DFT results

ordered Mg0.5Hg0.25Cd0.25S (space group I-42m, No. 121) was studied in r2SCAN, harmonic, where its band-edge frequency ratio f_upper/f_lower of the first phononic bandgap calculated with r2SCAN (1 if no gap exists) equals 1.04, its zero-point energy (r2SCAN) equals 37.9 meV atom⁻¹ and its vibrational entropy S_vib at 298 K (r2SCAN) equals 65.0 J/(mol K). Within r2SCAN, BaPt5Si12 (space group C2/m, No. 12) is found to have an energy above the convex hull of 9 meV atom⁻¹, a cohesive energy E_c of 5.31 eV per atom, a DOS at the Fermi level of 0.17 per eV per atom, a γ_bare of 7.2 mJ/(mol K²), a mass density of 7.87 g cm⁻³ and a formation energy with SOC of -0.506 eV per atom. Within r2SCAN, CuMgP2O7 (space group P-1) is found to have a vibrational entropy S_vib at T = 50 K of 9 J/(mol K), a vibrational entropy S_vib at T = 100 K of 37 J/(mol K), a vibrational entropy S_vib at T = 200 K of 107 J/(mol K), a vibrational entropy S_vib at T = 298 K of 169 J/(mol K), a vibrational entropy S_vib at T = 600 K of 315 J/(mol K) and a vibrational entropy S_vib at T = 1000 K of 442 J/(mol K). Within r2SCAN+U, BaYMn2O5 (space group P4/nmm, No. 129) is found to have a C_v(50 K) of 33.3 J/(mol K), a C_v(100 K) of 88.2 J/(mol K), a C_v(200 K) of 157.5 J/(mol K), a C_v(298 K) of 188.1 J/(mol K), a C_v(600 K) of 214.2 J/(mol K) and a C_v(1000 K) of 220.5 J/(mol K). Within r2SCAN, SrLaNi2Sn4 (space group Amm2, No. 38) is found to have an energy above the convex hull of 0.0 meV atom⁻¹, a cohesive energy E_c of 4.12 eV per atom, a DOS at the Fermi level of 0.44 per eV per atom, a γ_bare of 8.24 mJ/(mol K²), a mass density of 7.10 g cm⁻³ and a formation energy with SOC of -0.610 eV per atom. Within r2SCAN, LiY4ZnAl2 (space group R-3m, No. 166) is found to have an energy above the convex hull of 0.0 meV atom⁻¹, a cohesive energy E_c of 3.70 eV per atom, a DOS at the Fermi level of 0.74 per eV per atom, a γ_bare of 13.92 mJ/(mol K²) and a mass density of 4.20 g cm⁻³. Ca2Co6P5 (space group I4/mmm, No. 139) was studied in r2SCAN, where its energy above the convex hull equals 21 meV atom⁻¹, its cohesive energy E_c equals 4.55 eV per atom, its DOS at the Fermi level equals 0.44 per eV per atom, its γ_bare equals 13.4 mJ/(mol K²) and its mass density equals 5.67 g cm⁻³. Within r2SCAN, VCr2Pd9 (space group P4/mmm, No. 123) is found to have an energy above the convex hull of 2 meV atom⁻¹, a cohesive energy E_c of 4.24 eV per atom, a DOS at the Fermi level of 1.03 per eV per atom, a γ_bare of 29.2 mJ/(mol K²) and a mass density of 10.47 g cm⁻³. SrGa2B2O7 (space group Cmcm, No. 63) was studied in r2SCAN, where its vibrational entropy S_vib at T = 50 K equals 16 J/(mol K), its vibrational entropy S_vib at T = 100 K equals 58 J/(mol K), its vibrational entropy S_vib at T = 200 K equals 139 J/(mol K), its vibrational entropy S_vib at T = 298 K equals 210 J/(mol K), its vibrational entropy S_vib at T = 600 K equals 370 J/(mol K) and its vibrational entropy S_vib at T = 1000 K equals 506 J/(mol K). CrNi12Cu3 (space group P4/mmm, No. 123) was studied in r2SCAN, where its energy above the convex hull equals 45 meV atom⁻¹, its cohesive energy E_c equals 4.39 eV per atom, its DOS at the Fermi level equals 0.86 per eV per atom, its γ_bare equals 32.3 mJ/(mol K²) and its mass density equals 9.13 g cm⁻³. Within PBEsol+DMFT, NbMo5 (space group P-3m1, No. 164) is found to have an electronic specific heat coefficient C_el/T of 8.592 mJ/(mol K²). Within PBEsol+DMFT, YFeGe2 (space group R-3m, No. 166) (remark: not the ground state) is found to have an electronic specific heat coefficient C_el/T of 13.260 mJ/(mol K²). LaCo2Ge2 (space group I4/mmm, No. 139) was studied in PBEsol+DMFT, where its electronic specific heat coefficient C_el/T equals 12.540 mJ/(mol K²). Within r2SCAN, Pd3Sb (space group I4/mmm) is found to have an energy above the convex hull of 46 meV atom⁻¹, a cohesive energy E_c of 4.09 eV per atom, a DOS at the Fermi level of 0.26 per eV per atom, a γ_bare of 2.40 mJ/(mol K²), a mass density of 11.26 g cm⁻³ and a formation energy with SOC of -0.373 eV per atom. Ba3(PO4)2 (space group R-3m) was studied in r2SCAN, where its vibrational entropy S_vib at T = 50 K equals 31 J/(mol K), its vibrational entropy S_vib at T = 100 K equals 96 J/(mol K), its vibrational entropy S_vib at T = 200 K equals 205 J/(mol K), its vibrational entropy S_vib at T = 298 K equals 290 J/(mol K), its vibrational entropy S_vib at T = 600 K equals 474 J/(mol K) and its vibrational entropy S_vib at T = 1000 K equals 628 J/(mol K). In experiments on it, the standard entropy is 85.1 cal/(mol K). Within r2SCAN, Nb3SnB2 (space group P63/mmc, No. 194) is found to have an energy above the convex hull of 60 meV atom⁻¹, a cohesive energy E_c of 6.39 eV per atom, a DOS at the Fermi level of 0.29 per eV per atom, a γ_bare of 4.14 mJ/(mol K²), a mass density of 7.72 g cm⁻³ and a formation energy with SOC of -0.564 eV per atom. Within PBEsol+DMFT, TiW2Mn (space group P4/nmm, No. 129) (+1.2% (001) biaxial strain) is found to have an electronic specific heat coefficient C_el/T of 5.712 mJ/(mol K²). EuSn (space group Cmcm, No. 63) was studied in r2SCAN, where its energy above the convex hull equals 0.0 meV atom⁻¹, its cohesive energy E_c equals 3.53 eV per atom, its DOS at the Fermi level equals 0.68 per eV per atom, its γ_bare equals 3.20 mJ/(mol K²), its mass density equals 6.97 g cm⁻³ and its formation energy with SOC equals -0.813 eV per atom. YNi2In2 (space group P4/nmm, No. 129) was studied in r2SCAN, where its energy above the convex hull equals 129 meV atom⁻¹, its cohesive energy E_c equals 3.97 eV per atom, its DOS at the Fermi level equals 0.69 per eV per atom, its γ_bare equals 8.10 mJ/(mol K²) and its mass density equals 7.51 g cm⁻³. Within r2SCAN, chalcopyrite MgSnP2 is found to have a vibrational entropy S_vib at T = 50 K of 11.6 J/(mol K), a vibrational entropy S_vib at T = 100 K of 34.4 J/(mol K), a vibrational entropy S_vib at T = 200 K of 78.0 J/(mol K), a vibrational entropy S_vib at T = 298 K of 111.2 J/(mol K), a vibrational entropy S_vib at T = 600 K of 176.4 J/(mol K) and a vibrational entropy S_vib at T = 1000 K of 226.4 J/(mol K). Within PBEsol+DMFT, Ti3PtN (space group Pm-3m, No. 221) is found to have an electronic specific heat coefficient C_el/T of 7.575 mJ/(mol K²). Within r2SCAN, Ir2TiSi (space group Cmcm, No. 63) is found to have an energy above the convex hull of 65 meV atom⁻¹, a cohesive energy E_c of 6.78 eV per atom, a DOS at the Fermi level of 0.33 per eV per atom, a γ_bare of 3.12 mJ/(mol K²), a mass density of 13.49 g cm⁻³ and a formation energy with SOC of -0.863 eV per atom. CuZrTe2 (space group P21/m, No. 11) was studied in r2SCAN+rVV10, where its energy above the convex hull equals 93 meV atom⁻¹, its cohesive energy E_c equals 4.48 eV per atom, its DOS at the Fermi level equals 0.35 per eV per atom, its γ_bare equals 3.32 mJ/(mol K²), its mass density equals 6.88 g cm⁻³ and its formation energy with SOC equals -0.692 eV per atom. Sc3RuIr2Al3 (space group P-62m, No. 189) was studied in PBEsol+DMFT, where its electronic specific heat coefficient C_el/T equals 21.258 mJ/(mol K²).